DFT results

Formula, Symmetry, Case, Theory, Remark, Result
Li3LaBi2, "P-3m1, #164", free holes, r²SCAN with spin–orbit coupling, "The undoped crystal's own electrons and holes change the coefficient by 10 μV/K or more up to 10¹⁹ per cm³ at 300 K, up to 10²⁰ at 600 K and up to 10²⁰ at 900 K, and the second set's often at heavier doping and lower temperature too. Those values, of which some even have their sign reversed, hang on the overlap, and on giving electrons and holes the same relaxation time. r2SCAN can close a real gap. HSE06 gives these bands no gap", Seebeck coefficient S at T = 900 K and doping concentration 1e+18 cm⁻³ -5 μV K⁻¹; Seebeck coefficient S at T = 900 K and doping concentration 1e+19 cm⁻³ 4 μV K⁻¹; Seebeck coefficient S at T = 900 K and doping concentration 1e+20 cm⁻³ 80 μV K⁻¹; Seebeck coefficient S at T = 900 K and doping concentration 1e+21 cm⁻³ 81 μV K⁻¹
Cs2SrV4O12, P4/mmm, electrons, r²SCAN with spin–orbit coupling, -, Seebeck coefficient S at T = 900 K and doping concentration 1e+18 cm⁻³ -778 μV K⁻¹; Seebeck coefficient S at T = 900 K and doping concentration 1e+19 cm⁻³ -580 μV K⁻¹; Seebeck coefficient S at T = 900 K and doping concentration 1e+20 cm⁻³ -382 μV K⁻¹; Seebeck coefficient S at T = 900 K and doping concentration 1e+21 cm⁻³ -190 μV K⁻¹
Sc3TaO7, "C2221, #20", conduction electrons, HSE06 with spin–orbit coupling, -, Seebeck coefficient S at T = 900 K and doping concentration 1e+18 cm⁻³ -782 μV K⁻¹; Seebeck coefficient S at T = 900 K and doping concentration 1e+19 cm⁻³ -584 μV K⁻¹; Seebeck coefficient S at T = 900 K and doping concentration 1e+20 cm⁻³ -387 μV K⁻¹; Seebeck coefficient S at T = 900 K and doping concentration 1e+21 cm⁻³ -195 μV K⁻¹
Ag3(SeO4)F, "P-43m, #215", conduction electrons, r²SCAN with spin–orbit coupling, "The undoped crystal's own electrons and holes change the coefficient by 10 μV/K or more up to 10¹⁸ per cm³ at 600 K and up to 10¹⁹ at 900 K, and the second set's often at heavier doping and lower temperature too. Those values hang on the gap, and on giving electrons and holes the same relaxation time. r2SCAN usually makes a gap too narrow. HSE06 gives these bands a gap of 1.97 eV", Seebeck coefficient S at T = 900 K and doping concentration 1e+18 cm⁻³ -301 μV K⁻¹; Seebeck coefficient S at T = 900 K and doping concentration 1e+19 cm⁻³ -285 μV K⁻¹; Seebeck coefficient S at T = 900 K and doping concentration 1e+20 cm⁻³ -130 μV K⁻¹
ZnAu2O4, "I41/a, #88", free holes, HSE06 with spin–orbit coupling, -, Seebeck coefficient S at T = 900 K and doping concentration 1e+18 cm⁻³ 788 μV K⁻¹; Seebeck coefficient S at T = 900 K and doping concentration 1e+19 cm⁻³ 589 μV K⁻¹; Seebeck coefficient S at T = 900 K and doping concentration 1e+20 cm⁻³ 391 μV K⁻¹; Seebeck coefficient S at T = 900 K and doping concentration 1e+21 cm⁻³ 189 μV K⁻¹
Ca2GeB2O7, "P-421m, #113", free holes, HSE06 with spin–orbit coupling, "The holes are so heavy that they may hop rather than move in bands, which the calculation assumes", Seebeck coefficient S at T = 900 K and doping concentration 1e+18 cm⁻³ 910 μV K⁻¹; Seebeck coefficient S at T = 900 K and doping concentration 1e+19 cm⁻³ 711 μV K⁻¹; Seebeck coefficient S at T = 900 K and doping concentration 1e+20 cm⁻³ 513 μV K⁻¹; Seebeck coefficient S at T = 900 K and doping concentration 1e+21 cm⁻³ 315 μV K⁻¹
Zn3In2Te6, "R3, #146", conduction electrons, r²SCAN with spin–orbit coupling, -, Seebeck coefficient S at T = 900 K and doping concentration 1e+18 cm⁻³ -531 μV K⁻¹; Seebeck coefficient S at T = 900 K and doping concentration 1e+19 cm⁻³ -353 μV K⁻¹; Seebeck coefficient S at T = 900 K and doping concentration 1e+20 cm⁻³ -226 μV K⁻¹; Seebeck coefficient S at T = 900 K and doping concentration 1e+21 cm⁻³ -111 μV K⁻¹
PbMgF6, "R-3, #148", conduction electrons, r²SCAN with spin–orbit coupling, -, Seebeck coefficient S at T = 900 K and doping concentration 1e+18 cm⁻³ -618 μV K⁻¹; Seebeck coefficient S at T = 900 K and doping concentration 1e+19 cm⁻³ -420 μV K⁻¹; Seebeck coefficient S at T = 900 K and doping concentration 1e+20 cm⁻³ -229 μV K⁻¹; Seebeck coefficient S at T = 900 K and doping concentration 1e+21 cm⁻³ -79 μV K⁻¹